DFT results

Task: estimate the PET-MAD-S 1.6 (machine-learned potential) result for Ge₃Sn₃N₈ (P6̄).
Answer: unit cell volume 200.7 Å³ and number of formula units Z 1

Q: What does r²SCAN+U+rVV10 give for Mo₇MnBr₁₆Cl₈ (Cm)?
A: The volume of the conventional unit cell is 1816 Å³ and the number of formula units Z is 2.

Q: What does DFT (PBEsol) give for V2CrFe (Fm-3m)?
A: The volume of the conventional unit cell is 184.8 Å³ and the number of formula units Z is 4.

Task: estimate the hybrid DFT (HSE06) result for cadmium metasilicate (P2₁/c).
Answer: unit cell volume (60 atoms) 769.2 Å³

Q: What does DFT (r2SCAN) give for UNp2Pu3N6 (C2/m)?
A: The volume of the conventional unit cell (Z = 2) is 363.4 Å³.

Task: estimate the DFT (PBEsol) result for europium dihydride (P4₂/mnm).
Answer: unit cell volume 96.55 Å³ and number of formula units Z 2

Q: What does PET-OMat-S (machine-learned potential) give for Ga₂Zn₃Pt₃ (Pmm2)?
A: The conventional cell volume is 122.3 Å³, the number of atoms in the cell is 8 and the volume per atom is 15.29 Å³.

Q: What does r²SCAN+rVV10 give for Rh₂ThAs (Pnma)?
A: The cell volume V is 292.6 Å³, the number of atoms in the cell is 16 and the volume per atom is 18.29 Å³.

Q: What does r²SCAN+rVV10 give for gray elemental selenium?
A: The unit cell volume is 80.55 Å³ and the number of atoms in the cell is 3.

Q: What does DFT (r2SCAN) give for In₃Hf₂Sc₇Sr₂C₃O₂ (P4mm)?
A: The cell volume V is 369.0 Å³ and the number of formula units Z is 1.

Task: estimate the r²SCAN+U result for BaNiP2O7 (P21/c).
Answer: unit cell volume 590.9 Å³ and number of formula units Z 4

Q: What does OFR2 give for TiHfCN (Pmma)?
A: The cell volume V is 87.86 Å³ and the number of atoms in the cell is 8.

Task: estimate the DFT (r2SCAN) result for Be₂PtRu (Fm3̄m).
Answer: volume of the conventional unit cell (Z = 4) 174.6 Å³

Task: estimate the PET-OMat-S+D3(BJ) (machine-learned potential) result for Al₃As₂Sb (P31m).
Answer: volume of the conventional unit cell (12 atoms) 297.2 Å³

Q: What does DFT (r2SCAN) give for Rh₂Mg₉Ba (I4₁/amd)?
A: The conventional cell volume (Z = 4) is 1069 Å³.

Task: estimate the DFT (PBEsol) result for BiSnNa (P6₃mc).
Answer: unit cell volume 195.0 Å³ and number of formula units Z 2

Task: estimate the DFT (PBE) result for Pb₃S₂Se (P3̄m1).
Answer: volume of the unit cell 168.3 Å³ and number of formula units Z 1

Task: estimate the DFT (r2SCAN) result for α-cerium dicarbide.
Answer: unit cell volume (Z = 2) 92.94 Å³

Q: What does SevenNet-l3i5 (machine-learned potential) give for Ge4STe3 (Pm)?
A: The unit cell volume is 217.0 Å³ and the number of atoms in the cell is 8.

Q: What does r²SCAN+D4 give for Cd₃MgSeTe₃ (R3m)?
A: The unit-cell volume (hexagonal axes) is 782.9 Å³ and the number of formula units Z is 3.

Q: What does DFT (r2SCAN) give for Ta₂Ti₂Sc₉C₁₁ (P1̄)?
A: The conventional cell volume (Z = 1) is 319.4 Å³.

Task: estimate the DFT (r2SCAN) result for Ni₇Ge (Fm3̄m).
Answer: cell volume 346.0 Å³ and number of atoms in the cell 32

Q: What does BEEF-vdW give for NiCu₅Pt₂ (I4/mmm)?
A: The unit cell volume is 209.5 Å³, the number of formula units Z is 2 and the volume per atom is 13.10 Å³.

Task: estimate the DFT (r2SCAN) result for CuCoTi (I4mm).
Answer: cell volume V 76.50 Å³ and number of formula units Z 2